Calculated properties

## NiIr2Cu21 (space group No. 10)
HSE06 hybrid DFT results
cell volume (24 atoms): 290.9 Å³
volume per atom: 12.12 Å³

## Rh2AgZn3 (space group No. 65)
r2SCAN meta-GGA results
cell volume (Z = 2): 166.7 Å³

## In2GaAs3 (space group No. 164)
DFT-LDA results
cell volume: 127.3 Å³
number of formula units Z: 1
volume per atom: 21.21 Å³

## beta-SrCN2 (space group No. 166)
revPBE results
cell volume (hexagonal axes): 217.0 Å³
number of formula units Z: 3